compound	symmetry	system	method	remark	result
BaGe2O5	Cmce, orthorhombic	potassium on the barium site (K_Ba), in the growth regime where the defect forms most readily	r2SCAN with HSE06 band edges	further charges may be stable	E_f(q = 0, EF = E_VBM) 1.37 eV; E_f(q = -1, EF = E_VBM) 2.50 eV
CuZnSi2O6	C2/c	-	DFT-r2SCAN	-	me* at 7° from a 11 m_e; electron effective mass along the b axis 11 m_e
VPd4Au	Pmmm, orthorhombic	-	DFT-r2SCAN	-	plasma frequency 3.29 eV; Fermi velocity vF (rms) 3.28 ×10⁵ m/s; figure of merit ρ0λ 16.6 ×10⁻¹⁶ Ω m²; lowest Drude plasma frequency 2.78 eV; largest principal plasma frequency 4.10 eV; ρ0λ along the best axis 12.6 ×10⁻¹⁶ Ω m²
Zr3CuO	Cmcm	-	DFT-r2SCAN	-	G-modulus 69 GPa; modulus of elasticity in tension 180 GPa
P212121 As2O5(100) on I-42d MgGeAs2(001)	-	-	r2SCAN+rVV10	-	work of separation per unit area 2.26 J/m²; shortest interfacial contact distance 1.74 angstrom; dipole potential step across the interface 0.97 eV
Sr8Pt2In	C2/m, monoclinic	-	DFT-r2SCAN	-	g(EF) 0.81 per eV per atom
LaMg12	I4/mmm, tetragonal	-	DFT-r2SCAN	-	EFG tensor eigenvalue Vzz for La 1.28 ×10²¹ V/m²; EFG asymmetry parameter η at the La site 0.00; size of the La NMR quadrupolar coupling CQ 6.40 MHz; highest La NQR frequency 1.37 MHz
Sc2AgIn	P4/mmm	at 1 GPa	DFT-HSE06	-	average DOS within approximately ±0.2 eV of the Fermi level 0.425 states/eV per atom; ⟨vF⟩ 5.269 10⁵ m/s